Crystal & Space group & Functional & Remark & Result \\
\hline
C$_{12}$H$_{16}$Cl$_{2}$N$_{2}$Si & P$\bar{1}$, triclinic & r2SCAN+rVV10 & - & stiffness coefficient c$_{24}$ 1.1 GPa; stiffness coefficient c$_{25}$ -3.0 GPa; stiffness coefficient c$_{26}$ -5.3 GPa; stiffness coefficient c$_{34}$ 4.5 GPa; stiffness coefficient c$_{35}$ -2.1 GPa; stiffness coefficient c$_{36}$ -0.2 GPa \\
Sr3La2CoFe4O15 & R-3m & r2SCAN+U & - & stiffness coefficient c$_{11}$ 313 GPa; stiffness coefficient c$_{12}$ 110 GPa; stiffness coefficient c$_{13}$ 101 GPa; stiffness coefficient c$_{33}$ 313 GPa; stiffness coefficient c$_{44}$ 93.2 GPa; stiffness coefficient c$_{14}$ 9.9 GPa \\
CuCo(SO$_{4}$)$_{2}$ & P2$_{1}$/c, monoclinic & r2SCAN+U & - & stiffness coefficient c$_{46}$ -1.2 GPa \\
AsP$_{5}$ & Cm, monoclinic & r2SCAN+rVV10 & - & stiffness coefficient c$_{11}$ 42.2 GPa; stiffness coefficient c$_{12}$ 8.2 GPa; stiffness coefficient c$_{13}$ 2.9 GPa; stiffness coefficient c$_{22}$ 182 GPa; stiffness coefficient c$_{23}$ 34.2 GPa; stiffness coefficient c$_{33}$ 54.8 GPa \\
La$_{2}$Ni$_{3}$ZnGa$_{4}$ & P$\bar{4}$m2, tetragonal & r²SCAN & - & stiffness coefficient c$_{11}$ 159 GPa; stiffness coefficient c$_{12}$ 49.3 GPa; stiffness coefficient c$_{13}$ 92.3 GPa; stiffness coefficient c$_{33}$ 115 GPa; stiffness coefficient c$_{44}$ 37.2 GPa; stiffness coefficient c$_{66}$ 9.2 GPa \\
Ag(BF4)F & C2/c & r²SCAN & - & stiffness coefficient c$_{46}$ 0.3 GPa \\
MgCu$_{5}$In$_{2}$ & P4/mmm, tetragonal & r²SCAN & - & stiffness coefficient c$_{11}$ 186 GPa; stiffness coefficient c$_{12}$ 34.1 GPa; stiffness coefficient c$_{13}$ 99.1 GPa; stiffness coefficient c$_{33}$ 122 GPa; stiffness coefficient c$_{44}$ 72.8 GPa; stiffness coefficient c$_{66}$ 11.6 GPa \\
quartz-type boron arsenate & - & r²SCAN & - & stiffness coefficient c$_{11}$ 144 GPa; stiffness coefficient c$_{12}$ 44.2 GPa; stiffness coefficient c$_{13}$ 50.6 GPa; stiffness coefficient c$_{33}$ 225 GPa; stiffness coefficient c$_{44}$ 83.0 GPa; stiffness coefficient c$_{14}$ -1.8 GPa \\
Ba$_{6}$NiPd$_{2}$ & C2/m, monoclinic & r2SCAN+rVV10 & - & stiffness coefficient c$_{46}$ 2.5 GPa \\
ScNbSi & I4/mmm & r²SCAN & elastically unstable & stiffness coefficient c$_{11}$ 142 GPa; stiffness coefficient c$_{12}$ 153 GPa; stiffness coefficient c$_{13}$ 63.7 GPa; stiffness coefficient c$_{33}$ 244 GPa; stiffness coefficient c$_{44}$ 71.3 GPa; stiffness coefficient c$_{66}$ 105 GPa \\
NaLaGa$_{4}$S$_{8}$ & Fddd, orthorhombic & r²SCAN & - & stiffness coefficient c$_{11}$ 106 GPa; stiffness coefficient c$_{12}$ 21.0 GPa; stiffness coefficient c$_{13}$ 19.3 GPa; stiffness coefficient c$_{22}$ 82.0 GPa; stiffness coefficient c$_{23}$ 24.1 GPa; stiffness coefficient c$_{33}$ 55.6 GPa \\
TiSn3O8 & Immm & r²SCAN & - & stiffness coefficient c$_{11}$ 447 GPa; stiffness coefficient c$_{12}$ 156 GPa; stiffness coefficient c$_{13}$ 153 GPa; stiffness coefficient c$_{22}$ 439 GPa; stiffness coefficient c$_{23}$ 12.8 GPa; stiffness coefficient c$_{33}$ 427 GPa \\
MgZnAl & Pnma, orthorhombic & r²SCAN & - & stiffness coefficient c$_{11}$ 100 GPa; stiffness coefficient c$_{12}$ 40.5 GPa; stiffness coefficient c$_{13}$ 46.4 GPa; stiffness coefficient c$_{22}$ 131 GPa; stiffness coefficient c$_{23}$ 35.6 GPa; stiffness coefficient c$_{33}$ 143 GPa \\
Zn2Sn2As3P & C2 & r2SCAN+rVV10 & - & stiffness coefficient c$_{44}$ 49.5 GPa; stiffness coefficient c$_{55}$ 33.8 GPa; stiffness coefficient c$_{66}$ 49.7 GPa; stiffness coefficient c$_{15}$ -11.1 GPa; stiffness coefficient c$_{25}$ -0.1 GPa; stiffness coefficient c$_{35}$ 12.5 GPa \\
VW$_{8}$ & I4/mmm, tetragonal & r²SCAN & - & stiffness coefficient c$_{11}$ 532 GPa; stiffness coefficient c$_{12}$ 193 GPa; stiffness coefficient c$_{13}$ 194 GPa; stiffness coefficient c$_{33}$ 534 GPa; stiffness coefficient c$_{44}$ 138 GPa; stiffness coefficient c$_{66}$ 137 GPa \\
Zr$_{2}$RhGa$_{3}$ & Cm, monoclinic & r²SCAN & - & stiffness coefficient c$_{44}$ 62.2 GPa; stiffness coefficient c$_{55}$ 54.4 GPa; stiffness coefficient c$_{66}$ 66.2 GPa; stiffness coefficient c$_{15}$ 2.5 GPa; stiffness coefficient c$_{25}$ 12.4 GPa; stiffness coefficient c$_{35}$ 16.2 GPa \\
ordered SrCuSb$_{0.5}$As$_{0.5}$ & P$\bar{6}$m2, hexagonal & r²SCAN & - & stiffness coefficient c$_{11}$ 135 GPa; stiffness coefficient c$_{12}$ 38.4 GPa; stiffness coefficient c$_{13}$ 27.9 GPa; stiffness coefficient c$_{33}$ 81.5 GPa; stiffness coefficient c$_{44}$ 34.5 GPa \\
BaSr2F7 & C2/m & r²SCAN & - & stiffness coefficient c$_{11}$ 96.7 GPa; stiffness coefficient c$_{12}$ 43.8 GPa; stiffness coefficient c$_{13}$ 45.4 GPa; stiffness coefficient c$_{22}$ 92.1 GPa; stiffness coefficient c$_{23}$ 38.9 GPa; stiffness coefficient c$_{33}$ 91.9 GPa \\
TiCrP & P$\bar{6}$2m, hexagonal & r²SCAN & - & stiffness coefficient c$_{11}$ 387 GPa; stiffness coefficient c$_{12}$ 143 GPa; stiffness coefficient c$_{13}$ 123 GPa; stiffness coefficient c$_{33}$ 330 GPa; stiffness coefficient c$_{44}$ 155 GPa \\
Fe2Ga9 & P21/c & r²SCAN & - & stiffness coefficient c$_{11}$ 137 GPa; stiffness coefficient c$_{12}$ 60.7 GPa; stiffness coefficient c$_{13}$ 24.9 GPa; stiffness coefficient c$_{22}$ 124 GPa; stiffness coefficient c$_{23}$ 70.0 GPa; stiffness coefficient c$_{33}$ 163 GPa \\
barium sulfite & Pm, monoclinic & r²SCAN & - & stiffness coefficient c$_{11}$ 101 GPa; stiffness coefficient c$_{12}$ 48.1 GPa; stiffness coefficient c$_{13}$ 23.5 GPa; stiffness coefficient c$_{22}$ 102 GPa; stiffness coefficient c$_{23}$ 27.4 GPa; stiffness coefficient c$_{33}$ 86.6 GPa \\
Tl$_{2}$Zn(H$_{2}$P$_{2}$O$_{7}$)$_{2}$·2H$_{2}$O & P$\bar{1}$, triclinic & r²SCAN & - & stiffness coefficient c$_{44}$ 10.1 GPa; stiffness coefficient c$_{55}$ 6.1 GPa; stiffness coefficient c$_{66}$ 7.4 GPa; stiffness coefficient c$_{14}$ -0.3 GPa; stiffness coefficient c$_{15}$ 2.0 GPa; stiffness coefficient c$_{16}$ 6.9 GPa \\
Ba2LaTaO6 & C2/m & r²SCAN & - & stiffness coefficient c$_{11}$ 216 GPa; stiffness coefficient c$_{12}$ 72.8 GPa; stiffness coefficient c$_{13}$ 101 GPa; stiffness coefficient c$_{22}$ 204 GPa; stiffness coefficient c$_{23}$ 108 GPa; stiffness coefficient c$_{33}$ 207 GPa \\
Sc6Ni5Pt & Cmmm & r²SCAN & - & stiffness coefficient c$_{44}$ 52.0 GPa; stiffness coefficient c$_{55}$ 52.6 GPa; stiffness coefficient c$_{66}$ 44.6 GPa \\
Mg$_{8}$In$_{2}$Sb & C2/m, monoclinic & r²SCAN & - & stiffness coefficient c$_{44}$ 22.4 GPa; stiffness coefficient c$_{55}$ 15.9 GPa; stiffness coefficient c$_{66}$ 21.0 GPa; stiffness coefficient c$_{15}$ 2.3 GPa; stiffness coefficient c$_{25}$ -0.4 GPa; stiffness coefficient c$_{35}$ -1.1 GPa \\
Sb$_{2}$O(SO$_{4}$)$_{2}$ & P4$_{1}$2$_{1}$2, tetragonal & r²SCAN & - & stiffness coefficient c$_{11}$ 64.4 GPa; stiffness coefficient c$_{12}$ 14.0 GPa; stiffness coefficient c$_{13}$ 5.6 GPa; stiffness coefficient c$_{33}$ 22.6 GPa; stiffness coefficient c$_{44}$ 15.4 GPa; stiffness coefficient c$_{66}$ 14.8 GPa \\
ScHf5Zr2 & Fmm2 & r²SCAN & - & stiffness coefficient c$_{11}$ 177 GPa; stiffness coefficient c$_{12}$ 61.2 GPa; stiffness coefficient c$_{13}$ 58.7 GPa; stiffness coefficient c$_{22}$ 176 GPa; stiffness coefficient c$_{23}$ 60.7 GPa; stiffness coefficient c$_{33}$ 176 GPa \\
zirconium diselenide & R$\bar{3}$m, rhombohedral & r2SCAN+rVV10 & - & stiffness coefficient c$_{11}$ 114 GPa; stiffness coefficient c$_{12}$ 24.6 GPa; stiffness coefficient c$_{13}$ 9.4 GPa; stiffness coefficient c$_{33}$ 33.5 GPa; stiffness coefficient c$_{44}$ 3.9 GPa; stiffness coefficient c$_{14}$ -1.0 GPa \\
PbCu$_{4}$(AsO$_{4}$)$_{3}$ & P$\bar{1}$, triclinic & r²SCAN & - & stiffness coefficient c$_{11}$ 134 GPa; stiffness coefficient c$_{12}$ 52.5 GPa; stiffness coefficient c$_{13}$ 57.7 GPa; stiffness coefficient c$_{22}$ 102 GPa; stiffness coefficient c$_{23}$ 60.0 GPa; stiffness coefficient c$_{33}$ 202 GPa \\
Hg$_{3}$HfO$_{2}$F$_{6}$ & R$\bar{3}$m, rhombohedral & r2SCAN+rVV10 & - & stiffness coefficient c$_{11}$ 159 GPa; stiffness coefficient c$_{12}$ 86.0 GPa; stiffness coefficient c$_{13}$ 37.6 GPa; stiffness coefficient c$_{33}$ 77.7 GPa; stiffness coefficient c$_{44}$ 12.0 GPa; stiffness coefficient c$_{14}$ 1.2 GPa \\
La$_{8}$GeAs$_{3}$Te$_{4}$ & R$\bar{3}$m, rhombohedral & r2SCAN+rVV10 & - & stiffness coefficient c$_{11}$ 111 GPa; stiffness coefficient c$_{12}$ 33.2 GPa; stiffness coefficient c$_{13}$ 49.0 GPa; stiffness coefficient c$_{33}$ 94.0 GPa; stiffness coefficient c$_{44}$ 53.1 GPa; stiffness coefficient c$_{14}$ -21.9 GPa \\
CeZnSn & P6$_{3}$/mmc, hexagonal & r²SCAN & - & stiffness coefficient c$_{11}$ 135 GPa; stiffness coefficient c$_{12}$ 35.5 GPa; stiffness coefficient c$_{13}$ 38.8 GPa; stiffness coefficient c$_{33}$ 78.8 GPa; stiffness coefficient c$_{44}$ 54.2 GPa \\